First-principles data

Ni₃PtSi₄ (nickel platinum silicide) (P2₁/m, monoclinic), (011) face, no spin; r2SCAN meta-GGA; work function: 4.76 eV
Ca-Au compound CaAu₅ (F4̄3m, cubic), (110) face, top layer a half layer of Au, then CaAu₃; r2SCAN meta-GGA; work function: 4.51 eV
Sc-Ti-Ga compound ScTi₂Ga₄ (I4/mmm, tetragonal), (110) face, top layer Ga, then 2 Ti; r2SCAN meta-GGA; work function: 4.49 eV
Ir-Co compound IrCo₇ (R3̄m, rhombohedral), (112̄0) face, 6.3 Å film; r2SCAN meta-GGA (remark: doubtful: the cells may be in different spin or electronic states, so their differences needn't come from the stated change); work function: 4.56 eV
Ti₂AlN (titanium aluminum nitride) (R3m, rhombohedral), (011̄2) face, top layer Ti, then N, Ti and Al; r2SCAN meta-GGA; work function: 3.37 eV
YBCO (Ba2YCu3O7), (001) surface, ending in Cu over 2 O; r2SCAN meta-GGA; work function: 5.72 eV [experiment: Ba2YCu3O7 (Pmmm): work function = 6.1 eV (approximate)]
orthorhombic Fe3B (Pnma), (110) surface; r2SCAN meta-GGA; work function: 4.61 eV
Po (Pm3̄m, cubic), (111) face, 11.4 Å film; DFT (PBEsol) (remark: doubtful); work function: 5.05 eV
shandite Ni₃Pb₂S₂, (011̄2) face, top layer NiPb₂, then S; r2SCAN meta-GGA; work function: 3.72 eV
MgAu7Al2 (I4/mmm), (114) surface; r2SCAN meta-GGA; work function: 4.67 eV
V4Al5 (I4/mmm), (001) surface, 5.3 Å film; r2SCAN meta-GGA; work function: 4.33 eV
SrMg11Ag (C2/m), (010) surface, ending in half a plane of Mg over 2 Mg and 2 Mg; r2SCAN meta-GGA; work function: 3.60 eV
LaMnCuGe₂ (lanthanum manganese copper germanide) (I4̄m2, tetragonal), (103) face, top layer Cu, then Ge; r2SCAN meta-GGA; work function: 3.84 eV
MgHf₄Nb₆Sn₄C₈ (P2/m, monoclinic), (001) face; r2SCAN meta-GGA; work function: 4.15 eV
Ti-Mo-Co-Al compound Ti₂Mo₄CoAl (R3̄m, rhombohedral), (101̄0) face; r2SCAN meta-GGA; work function: 3.92 eV
MgB (magnesium boride) (R3̄m, rhombohedral), (112̄0) face, 4.7 Å film; HISS; work function: 3.87 eV